Computed values

orthorhombic Mg2HgS3 (magnesium mercury sulfide) (Fdd2), Hg_S, site multiplicity 16, Wyckoff letter b, coordinates 0.01, 0.42, 0.88 by r2SCAN with HSE06 band edges -> unpaired electrons (charge +2) 0.00, unpaired electrons (charge +1) 1, unpaired electrons (charge 0) 0.00, unpaired electrons (charge -2) 0.00
orthorhombic Sr2YAlTe5 (strontium yttrium aluminum telluride) (Cmc21), Li_Sr, Wyckoff position 4a (0, 0.12, 0.36) by r2SCAN+rVV10 with HSE06 band edges -> unpaired electrons (charge +1) 0.00, unpaired electrons (charge 0) 1, unpaired electrons (charge -1) 0.00
orthorhombic Y3AlO6 (yttrium aluminum oxide) (Cmc21), v_Y, site multiplicity 8, Wyckoff letter b, coordinates 0.19, 0.39, 0.04 by r2SCAN with HSE06 band edges -> unpaired electrons (charge +2) 1, unpaired electrons (charge +1) 0.00, unpaired electrons (charge 0) 1, unpaired electrons (charge -1) 0.00, unpaired electrons (charge -2) 1, unpaired electrons (charge -3) 0.00
hexagonal caesium cadmium bromide, Br_i by r2SCAN+rVV10 with HSE06 band edges -> unpaired electrons (charge +1) 0.00, unpaired electrons (charge 0) 1, unpaired electrons (charge -1) 0.00
Bi2Al4O9 (Pbam), interstitial O by r2SCAN with HSE06 band edges (remark: further charges may be stable) -> unpaired electrons (charge 0) 0.00, unpaired electrons (charge -1) 1, unpaired electrons (charge -2) 0.00
BaSrO2 (R-3m), Ba vacancy by r2SCAN with HSE06 band edges -> unpaired electrons (charge 0) 0.00, unpaired electrons (charge -1) 1, unpaired electrons (charge -2) 0.00
orthorhombic CsCuS4 (cesium copper sulfide) (P212121), Cl_S, Wyckoff position 4a (0.18, 0.9, 0.1) by r2SCAN+rVV10 with HSE06 band edges -> unpaired electrons (charge +1) 0.00, unpaired electrons (charge 0) 1, unpaired electrons (charge -1) 0.00
tetragonal LaAsO4 (lanthanum orthoarsenate) (I41/a), Mg_La by r2SCAN with HSE06 band edges -> unpaired electrons (charge +1) 0.00, unpaired electrons (charge 0) 1, unpaired electrons (charge -1) 0.00